Calculated properties

[PBE+U] Mn2RuTaO8 [Imm2]: conventional cell volume = 271.4 Å³, number of atoms in the cell = 24
[MACE-MPA-0 (machine-learned potential)] Au2RhBa [R-3m]: conventional cell volume (hexagonal axes, 12 atoms) = 309.1 Å³
[DFT-PBE] SrEuSe2 [P4/mmm]: conventional cell volume (4 atoms) = 119.9 Å³, volume per atom = 29.98 Å³
[SevenNet-l3i5 (machine-learned potential)] RbKCaPbO4 [P2/m]: conventional cell volume = 136.4 Å³, number of atoms in the cell = 8
[DFT (LDA)] Mn6AlSnC2 [P4/mmm]: conventional cell volume = 107.8 Å³, number of atoms in the cell = 10, volume per atom = 10.78 Å³
[DFT-r2SCAN] Sm4Na5Si4O16F [I-4]: conventional cell volume = 755.4 Å³, number of atoms in the cell = 60
[PET-OMat-S (machine-learned potential)] RhRu3 [Imm2]: conventional cell volume = 110.6 Å³, number of atoms in the cell = 8
[DFT-HSE06] sodium metaborate (NaBO2) [R-3c]: conventional cell volume (hexagonal axes, 72 atoms) = 794.9 Å³
[r²SCAN+rVV10] Ca2H3Br [P-3m1]: conventional cell volume = 88.56 Å³, number of formula units Z = 1, volume per atom = 14.76 Å³
[SevenNet-l3i5 (machine-learned potential)] Sr4Al3GaGe4 [P-6m2]: conventional cell volume = 308.8 Å³, number of formula units Z = 1
[DFT-r2SCAN] CoZr2Si2 [C2/m]: conventional cell volume = 317.8 Å³, number of formula units Z = 4, volume per atom = 15.89 Å³
[DFT-PBEsol] BeLiP [P4/nmm]: conventional cell volume = 76.52 Å³, number of atoms in the cell = 6
[DFT-r2SCAN] Al4Y4O11 [P1]: conventional cell volume = 202.9 Å³, number of atoms in the cell = 19, volume per atom = 10.68 Å³
[DFT-PBEsol] Pt6PdRuGe4 [Pm]: conventional cell volume (Z = 1) = 179.1 Å³
[PET-OMat-S (machine-learned potential)] MgCaC3 [Pmn21]: conventional cell volume (Z = 2) = 148.2 Å³, volume per atom = 14.82 Å³
[DFT-r2SCAN] PdSr2O3 [Immm]: conventional cell volume (Z = 2) = 181.0 Å³, volume per atom = 15.08 Å³
[DFT-r2SCAN] SrBa5Se2Te4 [C2/m]: conventional cell volume (Z = 2) = 974.7 Å³
[DFT-PBEsol] zinc(II) sulfide (ZnS) [P42/mnm]: conventional cell volume = 161.9 Å³, number of atoms in the cell = 8
[r²SCAN0] LaNiC2 [Amm2]: conventional cell volume (8 atoms) = 110.3 Å³
[MACE-MPA-0 (machine-learned potential)] PtPdCaGe2 [I-4m2]: conventional cell volume = 191.5 Å³, number of atoms in the cell = 10
[r²SCAN0] magnesium gallium sulfide (MgGa2S4) [C2/c]: conventional cell volume (Z = 12) = 1750 Å³
[DFT-HSE06] ScInO2 [Ima2]: conventional cell volume = 272.3 Å³, number of formula units Z = 4, volume per atom = 17.02 Å³
[DFT-HSE06] Cu9Pd2Li [P-3m1]: conventional cell volume = 151.9 Å³, number of formula units Z = 1, volume per atom = 12.66 Å³
[EAM (force field)] fcc platinum: conventional cell volume = 60.24 Å³, number of atoms in the cell = 4
[DFT-HSE06] SrCuBi [P63/mmc]: conventional cell volume = 166.9 Å³, number of formula units Z = 2
[DFT-r2SCAN] AlGaNAs [P3m1]: conventional cell volume (Z = 1) = 66.25 Å³, volume per atom = 16.56 Å³
[DFT-PBEsol] Ir5Ge2Si3 [P4/mmm]: conventional cell volume = 136.7 Å³, number of formula units Z = 1
[HSE06+D3(BJ)] Pt3S4TeSe [Cm] (remark: doubtful: it relaxed to a cell whose proportions differ from the given one's by over 8%): conventional cell volume = 335.5 Å³, number of formula units Z = 2, volume per atom = 18.64 Å³
[r²SCAN+rVV10] Zr2PI2 [P-3m1]: conventional cell volume = 133.1 Å³, number of formula units Z = 1
[DFT-HSE06] Ni5Sc [F-43m]: conventional cell volume = 290.4 Å³, number of atoms in the cell = 24, volume per atom = 12.10 Å³
[EAM (force field)] Ni4Fe [C2/m]: conventional cell volume (10 atoms) = 106.4 Å³
[PET-OMAD-S (machine-learned potential)] B2NP [P3m1]: conventional cell volume = 34.71 Å³, number of formula units Z = 1